First-principles data

Within HSE06 hybrid DFT, Cr5Te [#65] (at 8 GPa) is found to have a minimum optical phonon frequency ω_min at the Γ point (imaginary modes negative) of 68.48 cm⁻¹.
Within N12, Li substituting for Mo in Mo [Im-3m] (1 in 32) (remark: doubtful) is found to have a substitution energy of 0.98 eV.
Within r2SCAN meta-GGA, NiFeSi2 [#8] is found to have a shear modulus of 114 GPa, a Young's modulus of elasticity of 290 GPa, a negative ratio of transverse to axial strain of 0.27, a theoretical density of 6.52 g cm⁻³, an inverse volume compressibility of 203 GPa and an A^U of 0.62.
Within r2SCAN meta-GGA, MgCd4O5 [I-4] (remark: without LO-TO splitting) is found to have an ω_max(Γ) of 518 cm⁻¹.
Within r2SCAN meta-GGA, Sc4CaS6 [#63] is found to have an ε_2 at 3 eV excluding the intraband (Drude) term of 3.6 and an ε_2 at 5 eV excluding the intraband (Drude) term of 6.7.
The point defect P_{S} in sodium lutetium sulfide [#166] (in the growth that favours it most) was studied in r²SCAN with HSE06 band edges (remark: further charges may be stable), where its defect formation energy at the valence band maximum (q = +3) equals 0.05 eV, its defect formation energy at the valence band maximum (q = +2) equals 0.44 eV, its defect formation energy at the valence band maximum (q = +1) equals 1.01 eV, its defect formation energy at the valence band maximum (q = 0) equals 1.48 eV and its defect formation energy at the valence band maximum (q = -1) equals 2.79 eV.
Within r2SCAN meta-GGA, LaY2Au2Zn2Si4 [Immm] is found to have an electronic density of states at the Fermi level N(E_F) of 0.32 per eV per atom.
the VHfGe(101) surface [#139] (top layer a half layer of V, then Hf) was studied in r2SCAN meta-GGA, where its workfunction equals 3.46 eV.
Ga2RhSc [#63] was studied in r2SCAN meta-GGA, where its Ga 4p electron count per atom (filled states) equals 2.3 and its centroid of the occupied Ga 4p PDOS (E_F = 0) equals -3.18 eV.
Within r2SCAN meta-GGA, NiUSb2 [#129] is found to have a real part of the dielectric constant at a wavelength of 633 nm of -2.7 and an Im(ε) at 633 nm of 15.
Cu4Pb3CsCl12 [#155] was studied in r²SCAN+U+rVV10, where its first-neighbor distance r(Cu–Cl) equals 2.19 Å, its first-neighbor distance r(Pb–Cl) equals 2.79 Å and its first-neighbor distance r(Cs–Cl) equals 3.42 Å.
Within r2SCAN meta-GGA, Li2CaThS4 [P2/m] is found to have an electron mass 2° off the [101] direction of 0.52 m₀, an electron m* (∥ b) of 0.66 m₀ and an electron effective mass along [10−1] of 2.6 m₀.
Within r²SCAN+rVV10, cubic Al(111) on orthorhombic SrCaSi(001) (remark: this method failed a lab check: work of separation) is found to have a work of separation of 1.25 J m⁻².
AlRh2Mn2Ti2Ge [#115] was studied in HSE06 hybrid DFT, where its net spin moment equals 0.12 μ_B/atom.
GaCoRuV [#216] was studied in PBEsol+DMFT, where its largest long-lived d-shell local moment in the paramagnetic state equals 0.616 Bohr magnetons, its maximum equal-time d-shell moment equals 1.801 Bohr magnetons and its mass enhancement m*/m equals 1.775.
Within r2SCAN meta-GGA, Ga2Ag2La [#129] is found to have a calculated electronic band gap of 0.00 eV.
ZnPdZr2 [#123] was studied in r2SCAN meta-GGA, where its average Bader volume of Zr equals 15.7 Å3, its average Bader volume of Pd equals 23.5 Å3 and its average Bader volume of Zn equals 19.1 Å3.
MoMn4Fe3 [Fmmm] was studied in r2SCAN meta-GGA, where its mean atomic volume equals 12.9 Å³ per atom.
C15H15BF4N2 [#4] was studied in r²SCAN+rVV10, where its electron effective mass equals 6.50 m₀.
Within r²SCAN+rVV10, orthorhombic Na3AgO2(011) on monoclinic LaNbO4(110) is found to have a work of separation of 1.60 J m⁻², a shortest film–substrate distance of 2.11 Å and an interface dipole (ID) of -0.336 eV.
Within r²SCAN with HSE06 band edges, the point defect C_{N} in Ba2BN2F [#62] (site 4c at 0.31 0.25 0.74) is found to have a transition level ε(0/-1) measured from the VBM of 1.67 eV and a transition level ε(0/-1) measured down from the CBM of 2.02 eV.
Within rSCAN, CoMn [#221] is found to have a net spin moment of 2.04 μ_B/atom.
Within r2SCAN meta-GGA, Zn3Ca5 [#123] is found to have a ρλ along the worst axis of 14.5 ×10⁻¹⁶ Ω m².
2H-cuprous aluminate (temperature: 300) was studied in r2SCAN meta-GGA, where its lattice contribution to the thermal conductivity at 300 K, maximized over direction (Boltzmann equation, r2SCAN functional) equals 80.10 W/(m·K), its directionally averaged lattice thermal conductivity κ_l at 300 K for a monoisotopic composition (Peierls–Boltzmann equation, r2SCAN) equals 64.75 W/(m·K), its four-phonon scattering fraction for heat-carrying modes at 300 K from the Boltzmann transport equation with r2SCAN equals 7.7 %, its phonon mean free path at 50% cumulative lattice thermal conductivity at 300 K (BTE, r2SCAN) equals 78.4 nm, its lattice thermal conductivity along the a axis at 300 K from the Boltzmann transport equation with r2SCAN equals 55.58 W/(m·K) and its BTE-calculated b-direction phonon thermal conductivity κ_ph at 300 K in r2SCAN equals 55.58 W/(m·K). Measurements on CuAlO2 (delafossite, R-3m) find a thermal conductivity of 3.5 W/(m K) (298 K, bulk material).
Within r2SCAN meta-GGA, Y6GeP2S3 [#12] is found to have an Y 4d electron count per atom (filled states) of 2.0, a Ge 4s electron count per atom (filled states) of 1.3, a centroid of the occupied Ge 4s PDOS (E_F = 0) of -8.41 eV, a Ge 4p electron count per atom (filled states) of 3.2, a centroid of the occupied Ge 4p PDOS (E_F = 0) of -1.88 eV and a P 3p electron count per atom (filled states) of 4.0.
GaCu2Ti [#225] was studied in r2SCAN meta-GGA, where its average DOS within approximately ±0.2 eV of the Fermi level equals 0.397 states/eV per atom, its mean Fermi velocity ⟨v_F⟩ equals 5.252 10⁵ m/s, its direction-averaged Drude plasma frequency equals 4.846 eV and its orientationally averaged ρλ figure of merit equals 11.54 10⁻¹⁶ Ω m².
Within r2SCAN meta-GGA, RuRb4O4 [#12] is found to have an electron effective mass of 19.00 m₀.
Ga2Au2Ca [#129] was studied in r2SCAN meta-GGA, where its reflectance at a wavelength of 450 nm equals 67 %, its reflectance at a wavelength of 550 nm equals 72 %, its reflectance at a wavelength of 633 nm equals 70 % and its reflectance at a wavelength of 650 nm equals 70 %.
Within r²SCAN+rVV10, tetragonal InGaP2(100) [zincblende (110)] on orthorhombic V2MoO8(010) is found to have a shortest film–substrate distance of 1.63 Å.
Within r2SCAN meta-GGA, TaGe9 [#51] is found to have an E_form of 0.05 eV per atom.
Within vdW-DF-cx, Mn3Si [Fm-3m] is found to have an E_form of -0.36 eV per atom. When it is measured, the formation enthalpy is -25.6 kcal/mol, or -0.278 eV/atom (298 K).
HfCa4N4 [#2] was studied in r2SCAN meta-GGA, where its strongest IR peak position equals 514 cm⁻¹, its integrated molar absorption coefficient of the strongest IR band equals 1487 km/mol, its ΣI_IR equals 9057 km/mol and its largest ω_LO among the polar modes equals 710 cm⁻¹.